Computed values

compound & symmetry & functional & result \\
\hline
rhombohedral F3Ge2Li7O6 & R-3 & r2SCANh & cell volume (hexagonal axes) 441.2 Å³; number of formula units Z 3 \\
orthorhombic Al2CuPd4Zn & Cmmm & GGA-PBEsol & cell volume 217.9 Å³; number of atoms in the cell 16 \\
hexagonal BiNSr3 & P63/mmc & GGA-PBEsol & cell volume 287.6 Å³; number of atoms in the cell 10; volume per atom 28.76 Å³ \\
orthorhombic Al2FeLa3O9 & Cmmm & GGA-PBEsol & cell volume (30 atoms) 322.0 Å³ \\